Computed values

film of ScNi on InP(100) | r²SCAN | interfacial energy σ: -1.09 J m-2
film of Ag₃Sb on diamond(100) | r²SCAN | interfacial energy σ: 4.67 J m-2
film of YRh₂ on Ga₂AsP(001) | r²SCAN | interfacial energy σ: -0.03 J m-2
film of Mo on InAlP₂(110) | r²SCAN | interfacial energy σ: 1.02 J m-2
film of Pt₃Si on O-terminated diamond(110) | r²SCAN | interfacial energy σ: 0.66 J m-2
film of ScIn₃ on Cd₂SeTe(001) | r²SCAN | interfacial energy σ: -0.20 J m-2
film of SrVO₃ on GaN(0001) | r²SCAN | interfacial energy σ: -0.20 J m-2
film of Eu on CdZnTe₂(110) | r²SCAN | interfacial energy σ: -3.38 J m-2
Gd3Si5 on Si(001), with segregated P | r²SCAN | interfacial energy σ: 0.85 J m-2
Ni2Ga3 on 4H-SiC(0001) | r²SCAN | interfacial energy σ: 2.09 J m-2
film of LaRu₂ on c-BN(110) | r²SCAN | interfacial energy σ: 2.86 J m-2
film of Sr on AlGaAs₂(110) | r²SCAN | interfacial energy σ: -1.99 J m-2
film of NiSi₂ on Si(100), with interfacial Li | r²SCAN | interfacial energy σ: 0.29 J m-2
film of CoSi₂ on ZnSe(001) | r²SCAN | interfacial energy σ: 1.56 J m-2
film of Pd₃B on SiGe(110) | r²SCAN | interfacial energy σ: -0.48 J m-2
La on Si(111) | r²SCAN | interfacial energy σ: -2.55 J m-2